Calculated properties

r2SCAN predicts that Sc4S3O4 [Amm2] has a volume of 14 Å³/atom.
r2SCAN gives the La-Co-Ir-Au compound La₆CoIr₂Au [R3, No. 146] a field gradient Vzz (Co) of -0.58 ×10²¹ V/m², a field gradient's asymmetry (Co) of 0.00, a quadrupole coupling size (Co) of 5.91 MHz and a highest NQR line (Co) of 1.27 MHz.
r2SCAN predicts that sodium cadmium zirconium sulfide (Na₂CdZrS₄) [P2/m, No. 10] has a hole mass (along b) of 0.32 m_e, a hole mass (along a) of 1.2 m_e and a hole mass (normal to the ab plane) of 31 m_e.
HSE06 gives Ga4SnSb2Se [I-4] a calculated least direct gap of 0.44 eV.
HISS+SOC predicts that a two-dimensional structure of ordered HfS₁.₅Se₀.₅ [Pm, No. 6] (3-layer) has a calculated smallest direct gap of 1.962 eV and a hole mass (harmonic mean over directions) of 0.243 m_e.
r2SCAN+rVV10 gives ordered CaSe₀.₇₅S₀.₂₅ [P2/c, No. 13] a rms displacement along one axis at 0 K (Ca) of 0.051 Å, a rms displacement along one axis at 0 K (Se) of 0.042 Å and a rms displacement along one axis at 0 K (S) of 0.053 Å.
r2SCAN+rVV10 gives the (101̄0) facet of zirconium nickel germanide (ZrNiGe) [P6₃mc, No. 186] (film thickness 10.6 Å) a work function of 4.9 eV.
r2SCAN gives CsSi(P₂O₇)F [P2₁, No. 4] a largest Pockels coefficient of 1.73 pm/V, a largest n3r of 6.15 pm/V and a largest n3r over the permittivity along the field of 1.10 pm/V.
r2SCAN with spin–orbit coupling gives mobile holes (h⁺) in Sr-Ca-Zn-Bi compound SrCaZnBi₂ [Cmc2₁, No. 36] (remark: The undoped crystal's own electrons and holes change the coefficient by 10 μV/K or more up to 10¹⁹ per cm³ at 300 K, up to 10²⁰ at 600 K and up to 10²⁰ at 900 K, and the second set's often at heavier doping and lower temperature too. Those values, of which some even have their sign reversed, hang on the overlap, and on giving electrons and holes the same relaxation time. r2SCAN can close a real gap. HSE06 gives these bands no gap) a Seebeck coefficient at 300 K (doping 1e+18 per cm³) of -8 μV/K, a Seebeck coefficient at 300 K (doping 1e+19 per cm³) of -1 μV/K, a Seebeck coefficient at 300 K (doping 1e+20 per cm³) of 44 μV/K and a Seebeck coefficient at 300 K (doping 1e+21 per cm³) of 16 μV/K.
r2SCAN gives Y₆SiP₂Se₃ [C2/m, No. 12] an absorption of a small sphere in water (400 to 700 nm) of 13 μm²/μm³ and an absorption of a small sphere in water (700 to 1350 nm) of 15 μm²/μm³.
HSE06 gives the Fe-Pt-Ni compound FePt₄Ni₄ [I4/mmm, No. 139] a calculated band gap of 0.0 eV.
PBE0 gives Si_{Sc}-N_{O} in bixbyite scandium(III) oxide a binding energy (positive if they attract) (N_O(-1) + Si_Sc(-1) → N_O–Si_Sc(-2)) of 0.49 eV.